DFT results

With r²SCAN, we obtain for L21 Rh<sub>2</sub>MnSb an unscreened intraband plasma energy of 5.48 eV, a lowest plasmon frequency of 17.94 eV, a solar absorptance α<sub>s</sub> (opaque) of 50 %, a fraction of daylight transmitted by a 10-nm-thick film of 34 % and a mean imaginary part of the interband dielectric function from 800 to 2500 nm of 8.0.
With r²SCAN, we obtain for tetragonal ZnGeAs<sub>2</sub> (P-4m2) a 1D u<sub>rms</sub>(Zn) at 298 K of 0.103 Å, a 1D u<sub>rms</sub>(Ge) at 298 K of 0.087 Å and a 1D u<sub>rms</sub>(As) at 298 K of 0.088 Å.
With r2SCAN+U, we obtain for orthorhombic FeZr(PO<sub>4</sub>)<sub>3</sub> (Pna2<sub>1</sub>) a splitting between the top valence band and the next same-spin band of 0.00 eV.
With HSE06, changed by as much as spin-orbit coupling changes the semilocal one, we obtain for chalcopyrite AgInSe2 (I-42d) (on the r2SCAN+rVV10 structure) a calculated bandgap of 0.89 eV. In experiments on AgInSe2 (I-42d), the band gap is 1.18 eV.